Q: What does r²SCAN give for LaNiCuGaSn [P4/nmm]?
A: The energy above hull is 50 meV/atom, the cohesive energy is 4.23 eV/atom, the states at Fermi level is 0.59 per eV per atom, the unenhanced Sommerfeld coefficient is 7.00 mJ/(mol K²), the density is 7.75 g/cm³ and the formation energy with spin-orbit coupling is -0.517 eV/atom.

Task: estimate the r²SCAN result for niobium tin telluride (Nb12Sn3Te) [Pmmm].
Answer: energy above hull 1 meV/atom, cohesive energy 5.83 eV/atom, states at Fermi level 1.05 per eV per atom, unenhanced Sommerfeld coefficient 39.7 mJ/(mol K²), density 8.94 g/cm³ and formation energy with spin-orbit coupling -0.249 eV/atom

Q: What does r²SCAN+rVV10 give for lanthanum yttrium arsenide (LaYAs) [I4/mmm]?
A: The energy above hull is 92 meV/atom, the cohesive energy is 5.01 eV/atom, the states at Fermi level is 0.69 per eV per atom, the unenhanced Sommerfeld coefficient is 4.92 mJ/(mol K²) and the density is 6.53 g/cm³.

Q: What does r²SCAN give for HfNbCAs [P-3m1]?
A: The energy above hull is 0.0 meV/atom, the cohesive energy is 6.78 eV/atom, the states at Fermi level is 0.16 per eV per atom, the unenhanced Sommerfeld coefficient is 1.56 mJ/(mol K²), the density is 9.91 g/cm³ and the formation energy with spin-orbit coupling is -0.956 eV/atom.

Q: What does r²SCAN give for the Ag-Zn-Ga compound AgZn2Ga8 [C2/m]?
A: The energy above hull is 109 meV/atom, the cohesive energy is 2.50 eV/atom, the states at Fermi level is 0.27 per eV per atom, the unenhanced Sommerfeld coefficient is 7.0 mJ/(mol K²) and the density is 6.46 g/cm³.

Q: What does r²SCAN give for hafnium iron nitride (Hf6Fe2N) [P2_1/c]?
A: The energy above hull is 118 meV/atom, the cohesive energy is 6.25 eV/atom, the states at Fermi level is 0.65 per eV per atom, the unenhanced Sommerfeld coefficient is 13.68 mJ/(mol K²), the density is 12.63 g/cm³ and the formation energy with spin-orbit coupling is -0.447 eV/atom.

Task: estimate the r²SCAN result for InCrSeF2 [P4/mmm].
Answer: energy above hull 157 meV/atom, cohesive energy 3.81 eV/atom, states at Fermi level 0.29 per eV per atom, unenhanced Sommerfeld coefficient 3.45 mJ/(mol K²) and density 5.32 g/cm³

Q: What does r²SCAN give for Sc4NiRh2Ag [R-3m]?
A: The energy above hull is 35 meV/atom, the cohesive energy is 5.00 eV/atom, the states at Fermi level is 0.58 per eV per atom, the unenhanced Sommerfeld coefficient is 10.96 mJ/(mol K²) and the density is 6.69 g/cm³.

Task: estimate the r²SCAN result for the La-Pt-Au compound La3PtAu2 [Immm].
Answer: energy above hull 67 meV/atom, cohesive energy 5.01 eV/atom, states at Fermi level 0.61 per eV per atom, unenhanced Sommerfeld coefficient 8.70 mJ/(mol K²), density 9.57 g/cm³ and formation energy with spin-orbit coupling -0.957 eV/atom

Task: estimate the r²SCAN result for Pd9Cu2Au [P4/mmm].
Answer: energy above hull 2 meV/atom, cohesive energy 4.07 eV/atom, states at Fermi level 1.15 per eV per atom, unenhanced Sommerfeld coefficient 32.5 mJ/(mol K²), density 12.14 g/cm³ and formation energy with spin-orbit coupling -0.060 eV/atom

Q: What does r²SCAN give for ordered LaIn0.5Ga2Al1.5 [P-4m2]?
A: The energy above hull is 64 meV/atom, the cohesive energy is 3.72 eV/atom, the states at Fermi level is 0.37 per eV per atom, the unenhanced Sommerfeld coefficient is 4.35 mJ/(mol K²) and the density is 5.81 g/cm³.

Task: estimate the r²SCAN result for the Pd-Ag-Au compound Pd2Ag4Au3 [C2/m].
Answer: energy above hull 4 meV/atom, cohesive energy 3.44 eV/atom, states at Fermi level 0.27 per eV per atom, unenhanced Sommerfeld coefficient 5.67 mJ/(mol K²), density 13.6 g/cm³ and formation energy with spin-orbit coupling -0.110 eV/atom

Task: estimate the r²SCAN result for lanthanum tin antimonide (La6SnSb) [P4/mmm].
Answer: energy above hull 45 meV/atom, cohesive energy 4.31 eV/atom, states at Fermi level 1.28 per eV per atom, unenhanced Sommerfeld coefficient 24.16 mJ/(mol K²), density 7.00 g/cm³ and formation energy with spin-orbit coupling -0.637 eV/atom

Q: What does r²SCAN give for the Ta-V-W compound TaVW2 [Fm-3m]?
A: The energy above hull is 93 meV/atom, the cohesive energy is 7.18 eV/atom, the states at Fermi level is 0.81 per eV per atom, the unenhanced Sommerfeld coefficient is 7.64 mJ/(mol K²), the density is 15.89 g/cm³ and the formation energy with spin-orbit coupling is -0.029 eV/atom.

Task: estimate the r²SCAN result for ordered ScHf0.75Zr0.25 [C2/m].
Answer: energy above hull 74 meV/atom, cohesive energy 5.04 eV/atom, states at Fermi level 1.37 per eV per atom, unenhanced Sommerfeld coefficient 6.44 mJ/(mol K²), density 7.16 g/cm³ and formation energy with spin-orbit coupling 0.061 eV/atom

Q: What does r²SCAN give for the Hf-Ti-Ag compound HfTiAg [P4/nmm]?
A: The energy above hull is 30 meV/atom, the cohesive energy is 4.68 eV/atom, the states at Fermi level is 0.52 per eV per atom, the unenhanced Sommerfeld coefficient is 3.69 mJ/(mol K²), the density is 9.90 g/cm³ and the formation energy with spin-orbit coupling is -0.048 eV/atom.

Q: What does r²SCAN give for the Ti-Ta-Mo-Al compound TiTaMoAl [P4mm]?
A: The energy above hull is 25 meV/atom, the cohesive energy is 5.77 eV/atom, the states at Fermi level is 0.46 per eV per atom, the unenhanced Sommerfeld coefficient is 4.40 mJ/(mol K²), the density is 8.92 g/cm³ and the formation energy with spin-orbit coupling is -0.310 eV/atom.

Q: What does r²SCAN give for the Fe-Al compound Fe5Al2 [R-3m]?
A: The energy above hull is 17 meV/atom, the cohesive energy is 4.55 eV/atom, the states at Fermi level is 0.73 per eV per atom, the unenhanced Sommerfeld coefficient is 12.11 mJ/(mol K²) and the density is 6.49 g/cm³.

Q: What does r²SCAN give for Rh2Zn6Ga [C2/m]?
A: The energy above hull is 51 meV/atom, the cohesive energy is 2.83 eV/atom, the states at Fermi level is 0.29 per eV per atom, the unenhanced Sommerfeld coefficient is 6.21 mJ/(mol K²) and the density is 8.97 g/cm³.

Q: What does r²SCAN give for yttrium cobalt phosphide (YCo6P4) [P-6m2]?
A: The energy above hull is 33 meV/atom, the cohesive energy is 4.87 eV/atom, the states at Fermi level is 0.31 per eV per atom, the unenhanced Sommerfeld coefficient is 8.1 mJ/(mol K²) and the density is 7.30 g/cm³.

Task: estimate the r²SCAN result for the Ho-Au compound HoAu4 [I4/m] (remark: 4f levels left out).
Answer: energy above hull 0.0 meV/atom, states at Fermi level 0.29 per eV per atom, unenhanced Sommerfeld coefficient 3.40 mJ/(mol K²), density 16.76 g/cm³ and formation energy with spin-orbit coupling -0.647 eV/atom

Q: What does r²SCAN give for the Zr-Cu-Zn-Al compound ZrCu4ZnAl2 [R-3m]?
A: The energy above hull is 73 meV/atom, the cohesive energy is 3.99 eV/atom, the states at Fermi level is 0.37 per eV per atom, the unenhanced Sommerfeld coefficient is 6.88 mJ/(mol K²) and the density is 6.86 g/cm³.

Q: What does r²SCAN+rVV10 give for rubidium lead cerium selenide (Rb3Pb2CeSe6) [C2/m]?
A: The energy above hull is 33 meV/atom, the cohesive energy is 3.69 eV/atom, the states at Fermi level is 0.56 per eV per atom, the unenhanced Sommerfeld coefficient is 15.8 mJ/(mol K²), the density is 5.54 g/cm³ and the formation energy with spin-orbit coupling is -1.215 eV/atom.

Q: What does r²SCAN give for Nb4InB2S [P-6m2]?
A: The energy above hull is 0.0 meV/atom, the cohesive energy is 6.19 eV/atom, the states at Fermi level is 0.31 per eV per atom, the unenhanced Sommerfeld coefficient is 5.92 mJ/(mol K²) and the density is 7.29 g/cm³.